1. OsRb4O4 in No. 12: r²SCAN energy above the ground-state hull 0.0 meV per atom, atomization energy per atom 3.91 eV/atom, D_calc 5.11 g/cc, DFT+SOC formation energy -1.411 eV/atom
2. SrCaGeS4 in P21/m: r²SCAN energy above the ground-state hull 26 meV per atom, atomization energy per atom 4.39 eV/atom, D_calc 3.21 g/cc
3. CoLiS2 in No. 164: r²SCAN energy above the ground-state hull 0.0 meV per atom, atomization energy per atom 3.95 eV/atom, D_calc 3.81 g/cc
4. AuLaCaTe3 in No. 63: r2SCAN+rVV10 energy above the ground-state hull 86 meV per atom, atomization energy per atom 4.34 eV/atom, D_calc 6.82 g/cc, DFT+SOC formation energy -1.369 eV/atom
5. BiReO6H2 in No. 1: r²SCAN energy above the ground-state hull 32 meV per atom, atomization energy per atom 4.56 eV/atom, D_calc 6.97 g/cc, DFT+SOC formation energy -1.343 eV/atom
6. Ti3SBr7 in P3m1: r2SCAN+U+rVV10 energy above the ground-state hull 15 meV per atom, D_calc 4.16 g/cc
7. GdPoI in No. 59: r2SCAN+rVV10 energy above the ground-state hull 9 meV per atom, atomization energy per atom 4.16 eV/atom, D_calc 6.81 g/cc, DFT+SOC formation energy -1.362 eV/atom
8. Ac5Np2S12 in C2/m: r2SCAN+rVV10 energy above the ground-state hull 134 meV per atom, atomization energy per atom 5.68 eV/atom, D_calc 5.90 g/cc, DFT+SOC formation energy -2.206 eV/atom
9. Gd6NpO12 in R-3: r²SCAN energy above the ground-state hull 0.0 meV per atom, atomization energy per atom 6.97 eV/atom, D_calc 8.21 g/cc, DFT+SOC formation energy -3.695 eV/atom
10. U2H2IBr3 in P3m1: r2SCAN+rVV10 energy above the ground-state hull 0.0 meV per atom, atomization energy per atom 4.11 eV/atom, D_calc 6.99 g/cc
11. CuNaRbBr4 in No. 2: r2SCAN+U+rVV10 energy above the ground-state hull 48 meV per atom, D_calc 3.81 g/cc
12. C12H16K2MgN12O16 in No. 12: r2SCAN+rVV10 energy above the ground-state hull 2 meV per atom, atomization energy per atom 4.95 eV/atom, D_calc 2.04 g/cc
13. RhAg2LiBr6 in No. 146: r2SCAN+rVV10 energy above the ground-state hull 39 meV per atom, atomization energy per atom 2.98 eV/atom, D_calc 5.32 g/cc
14. alpha-lithium nitride: r²SCAN energy above the ground-state hull 0.0 meV per atom, atomization energy per atom 2.83 eV/atom, D_calc 1.33 g/cc [experiment: density 1.2954 g/cm³ (hexagonal)]
15. Rh3LiK4O8 in No. 166: r²SCAN energy above the ground-state hull 0.0 meV per atom, atomization energy per atom 4.10 eV/atom, D_calc 4.99 g/cc
16. InRbH4 in No. 88: r²SCAN energy above the ground-state hull 33 meV per atom, atomization energy per atom 2.21 eV/atom, D_calc 3.04 g/cc
17. CsCo2PuCl8 in R32: r2SCAN+U energy above the ground-state hull 74 meV per atom, D_calc 3.62 g/cc
18. YLuN2 in No. 166: r²SCAN energy above the ground-state hull 8 meV per atom, atomization energy per atom 6.51 eV/atom, D_calc 8.68 g/cc
19. BeHg3Se4 in No. 121: r2SCAN+rVV10 energy above the ground-state hull 38 meV per atom, atomization energy per atom 2.50 eV/atom, D_calc 7.59 g/cc, DFT+SOC formation energy -0.398 eV/atom
20. Li3Ta7O19 in P63/m: r²SCAN energy above the ground-state hull 66 meV per atom, atomization energy per atom 6.90 eV/atom, D_calc 7.86 g/cc, DFT+SOC formation energy -2.954 eV/atom
21. roubaultite (Cu2U3O8(CO3)2(OH)2·4H2O): r2SCAN+rVV10 energy above the ground-state hull 4 meV per atom, atomization energy per atom 5.11 eV/atom, D_calc 4.84 g/cc, DFT+SOC formation energy -1.826 eV/atom [experiment: density 4.71 g/cm³ (roubaultite, calculated from unit cell, X-ray)]
22. Fe2Ca3O5Cl2 in No. 139: r2SCAN+U+rVV10 energy above the ground-state hull 16 meV per atom, D_calc 3.73 g/cc
23. CsPTeSe3 in No. 12: r2SCAN+rVV10 energy above the ground-state hull 10 meV per atom, atomization energy per atom 3.04 eV/atom, D_calc 4.59 g/cc, DFT+SOC formation energy -0.553 eV/atom
24. alpha-NaFeO2-type BiKSe2: r2SCAN+rVV10 energy above the ground-state hull 0.0 meV per atom, atomization energy per atom 3.15 eV/atom, D_calc 5.63 g/cc, DFT+SOC formation energy -0.851 eV/atom
25. Eu4OI6 in No. 186: r2SCAN+rVV10 energy above the ground-state hull 0.0 meV per atom, atomization energy per atom 4.04 eV/atom, D_calc 6.25 g/cc, DFT+SOC formation energy -2.097 eV/atom
26. TiTl3Br6 in No. 14: r2SCAN+U+rVV10 energy above the ground-state hull 5 meV per atom, D_calc 5.88 g/cc, DFT+SOC formation energy -1.086 eV/atom
27. Au2Rb6OBr2 in No. 12: r2SCAN+rVV10 energy above the ground-state hull 83 meV per atom, atomization energy per atom 2.73 eV/atom, D_calc 4.14 g/cc, DFT+SOC formation energy -1.025 eV/atom
28. Ge3Te2Se in No. 156: r2SCAN+rVV10 energy above the ground-state hull 45 meV per atom, atomization energy per atom 3.40 eV/atom, D_calc 5.96 g/cc, DFT+SOC formation energy -0.077 eV/atom
29. PtCuLi2O4 in No. 10: r2SCAN+U energy above the ground-state hull 31 meV per atom, D_calc 7.28 g/cc, DFT+SOC formation energy -1.360 eV/atom
30. FeLiK2H6 in No. 164: r²SCAN energy above the ground-state hull 0.0 meV per atom, atomization energy per atom 2.48 eV/atom, D_calc 1.87 g/cc
31. ICl2 in P1: r2SCAN+rVV10 energy above the ground-state hull 22 meV per atom, atomization energy per atom 1.66 eV/atom, D_calc 3.21 g/cc, DFT+SOC formation energy -0.303 eV/atom
32. Al2Se2S in Imm2: r2SCAN+rVV10 energy above the ground-state hull 19 meV per atom, atomization energy per atom 4.26 eV/atom, D_calc 3.40 g/cc